Simulation summary

Within vdW-DF2, ZrNb4VN6 in R3 is found to have an electronic density of states near the Fermi level (within about 0.4 eV) of 0.362 states/eV per atom.
Within BLYP, Sc6O5 in C2/m is found to have an electronic density of states near the Fermi level (within about 0.4 eV) of 0.503 states/eV per atom.
CHfMoN₂Zr in Cmcm (4 GPa) was studied in DFT (r2SCAN), where its electronic density of states near the Fermi level (within about 0.4 eV) equals 0.525 states/eV per atom.
Within hybrid DFT (HSE06), Mo₂Ti in P6₃/mmc is found to have an electronic density of states near the Fermi level (within about 0.4 eV) of 0.478 states/eV per atom, an isotropic shear modulus μ (Hill approximation) of 71.30 GPa, an isotropic Young's modulus in the Voigt–Reuss–Hill (VRH) scheme of 192.6 GPa, an elastic stiffness constant C11 of 342.8 GPa, an elastic stiffness constant C12 of 158.7 GPa and an elastic stiffness constant C13 of 156.3 GPa.